DFT results

As measured, GdN (Fm-3m) has a saturation moment per atom of 3.5 μB. optB88-vdW gives GdN [Fm3̄m] a magnetic moment per atom of 3.50 μ_B/atom.
DFT-r2SCAN predicts that Sr2CuO2Cl2 [I4/mmm] has a magnetic moment per atom of 0.00 μ_B/atom.
DFT-r2SCAN gives ordered Mg₀.₇₅Zn₀.₂₅ [P6₃/mmc] a magnetic moment per atom of 0.00 μ_B/atom.
DFT-r2SCAN gives Ca₂In₂O₅ [Cc] a magnetic moment per atom of 0.00 μ_B/atom.